DFT results

Q: What does rVV10 give for ordered HfSe₀.₅Te₀.₂₅S₁.₂₅ (No. 8)?
A: The theoretical minimum direct energy gap is 0.444 eV.

Q: What does rVV10 give for a sheet of Ga₃SeS₂ (No. 8) (1 layer)?
A: The theoretical minimum direct energy gap is 1.936 eV.

Task: estimate the TM result for La2OS2 (Ibam).
Answer: theoretical minimum direct energy gap 1.248 eV

Q: What does HSE06+D3(BJ) give for Sn₂SiS₂Se₄ (No. 156)?
A: The theoretical minimum direct energy gap is 1.401 eV and the hole conductivity effective mass (directional harmonic mean) is 0.557 m_0.